Simulation summary

formula; symmetry; theory; result
TaWS3Se; P3m1, no. 156; PBE+D3(BJ); "conventional cell volume (Z = 1) 112.1 Å³; volume per atom 18.68 Å³"
fergusonite LuNbO4; C2/c; HSE06 hybrid DFT; "unit cell volume 285.2 Å³; number of formula units Z 4; volume per atom 11.88 Å³"
Pb2ZrSnO6; Amm2, no. 38; PET-OMAD-S (machine-learned potential); volume of the conventional unit cell (Z = 2) 280.8 Å³
ScGeSbTe4; F222; DFT (PBE); "unit cell volume 868.0 Å³; number of formula units Z 4; volume per atom 31.00 Å³"
Pb2CuTeO6; Fm-3m, no. 225; DFT (PBEsol); "volume of the conventional unit cell 501.5 Å³; number of atoms in the cell 40"
ordered NiSn0.2Si0.8; Cmc2_1, no. 36; DFT (PBEsol); "unit cell volume 516.4 Å³; number of atoms in the cell 40"
Ni9O8F2; C2/m, no. 12; r2SCAN+U; cell volume (Z = 2) 372.4 Å³
brownmillerite-type Ca2Al2O5; -; r2SCAN meta-GGA; "unit-cell volume 406.1 Å³; number of formula units Z 4"
K2SrNiN6O12; Fm-3, no. 202; MACE-MPA-0 (machine-learned potential); unit cell volume (88 atoms) 1227 Å³
TiMn2B4; Immm, no. 71; r2SCAN meta-GGA; unit cell volume (14 atoms) 119.0 Å³
TiMoS2Te2; P3m1, no. 156; rVV10; "unit cell volume 138.0 Å³; number of formula units Z 1; volume per atom 23.00 Å³"
Sr4PdPt3As4; C2, no. 5; r2SCAN meta-GGA; "unit cell volume (24 atoms) 557.7 Å³; volume per atom 23.24 Å³"
CsInI3; R-3; DFT (PBEsol); unit cell volume (hexagonal axes, Z = 6) 1306 Å³
NH3BH3; Pmn2_1, no. 31; r2SCAN+rVV10; "cell volume 121.8 Å³; number of formula units Z 2"
AuAg; R-3m, no. 166; EAM (force field); "volume of the conventional unit cell (hexagonal axes) 100.6 Å³; number of formula units Z 3"
Sc5CoGa4; P4/mmm, no. 123; SevenNet-0 (machine-learned potential); volume of the unit cell (Z = 1) 184.4 Å³